Simulation summary

Within PET-OMat-S (machine-learned potential), Cu2 Mg1 S3 Si1 Te1 (Cm, No. 8) is found to have a bulk elastic modulus of 65 GPa.
the platinum boride Pt2B (Pnnm, No. 58) was studied in r2SCAN, where its bulk elastic modulus equals 241 GPa.
ordered Cd0.75Hg0.25S0.5Te0.5 (R3m, No. 160) was studied in PBEsol, where its bulk elastic modulus equals 48 GPa.
BaMg2P2O8 (R-3) was studied in SevenNet-0 (machine-learned potential), where its bulk elastic modulus equals 62 GPa.
the nickel iridium fluoride NiIrF6 (R-3, No. 148) was studied in r2SCAN, where its bulk elastic modulus equals 46 GPa.
Within PET-MAD-S 1.6 (machine-learned potential), Ti3NbC2N2 (R-3m) is found to have a bulk elastic modulus of 257 GPa.
Within r2SCAN, L12 MgAg3 is found to have a bulk elastic modulus of 88 GPa.
Within PBEsol, Bi1 Br3 Cl3 Hg1 K1 (P1, No. 1) (remark: doubtful: it relaxed to a cell whose proportions differ from the given one's by over 8%) is found to have a bulk elastic modulus of 11 GPa.
Ir2Se3 (iridium(III) selenide) (R-3c, No. 167) was studied in r2SCAN, where its bulk elastic modulus equals 150 GPa.
Within PBEsol, Sr2Ir2InSi (P4mm) is found to have a bulk elastic modulus of 54 GPa.
ordered Hf0.75Zr0.25C (Pm-3m, No. 221) was studied in r2SCAN, where its bulk elastic modulus equals 242 GPa.
Within MACE-MPA-0 (machine-learned potential), V8Re (I4/mmm) is found to have a bulk elastic modulus of 212 GPa.